First-principles data

- KTaF6 [P312]: r²SCAN0 heat of formation -3.58 eV atom⁻¹
- β-Li3TaO4: HSE06 hybrid DFT magnetic moment 0.00 Bohr magnetons per atom
- SrGaN [P4/nmm]: r2SCAN meta-GGA energy width ΔE of the transparent range above the lowest plasmon resonance 0.00 eV, bandwidth of hyperbolic dispersion 0.26 eV, chroma C* 14, L* colour parameter 59, CIELAB red–green component 10, b* value 10
- ZnCu2Ge [Fm-3m]: AM05 average volume per atom 13.2 Å³/atom
- Rh2ZrAl [Fm-3m]: r2SCAN meta-GGA mass density 8.61 g cm⁻³, energy above the convex hull of competing phases 21 meV/atom, total density of states (TDOS) at EF 0.86 per eV per atom
- Ca2NbN3 [C2/m]: DFT (PBE) mass density 4.57 g cm⁻³, atomisation energy per atom 5.57 eV atom⁻¹
- cubic SrF2 [Fm-3m], +0.75% biaxial strain in the (110) plane: DFT (PBEsol) lowest q = 0 optical phonon frequency ν_opt (minus sign if imaginary) 206.8 cm^-1, average lattice thermal conductivity at 300 K 7.735 W/(m K), average lattice thermal conductivity of the isotopically pure crystal at 300 K 7.745 W/(m K); vs measured: unstrained SrF2 (cubic, Fm-3m): thermal conductivity 8.3 W/(m K) (single crystal, 300 K)
- Co3Fe4AlO12 [R3c]: r²SCAN linear response, mean field mean-field Néel temperature T_N from linear-response theory 849 K
- LiCdI3 [Pm]: r²SCAN+rVV10 mass density 4.76 g cm⁻³, energy above the convex hull of competing phases 32 meV/atom, atomisation energy per atom 2.40 eV atom⁻¹
- BaSc2F8 [Cmmm]: r²SCAN+rVV10 compression modulus 58 GPa
- BaRuB [P4/nmm]: DFT (PBEsol) mass density 5.47 g cm⁻³, total density of states (TDOS) at EF 0.65 per eV per atom
- MnPd5Au2 [P4/mmm]: r2SCAN meta-GGA maximum magnetic moment on an individual atom 4.19 Bohr magnetons, net magnetization 0.00 T, abs((N_↑ − N_↓)/(N_↑ + N_↓)) at EF 0.0 %, energy change from FM to the most stable non-FM ordering -28 meV per magnetic atom
- TaOsB [Pmma]: DFT (PBE) compression modulus 313 GPa
- Gd2OBr2 [P-3m1]: r²SCAN+rVV10 average volume per atom 22.7 Å³/atom
- Fe2NiPd4Au [P4/mmm]: r2SCAN meta-GGA (remark: the magnetic order is undecided) maximum magnetic moment on an individual atom 3.51 Bohr magnetons, net magnetization 0.93 T, abs((N_↑ − N_↓)/(N_↑ + N_↓)) at EF 58 %, energy change from FM to the most stable non-FM ordering 1 meV per magnetic atom
- YNiAl4Ge2 [R-3m]: DFT (PBE) mass density 4.43 g cm⁻³, energy above the convex hull of competing phases -33 meV/atom, atomisation energy per atom 4.26 eV atom⁻¹, total density of states (TDOS) at EF 0.18 per eV per atom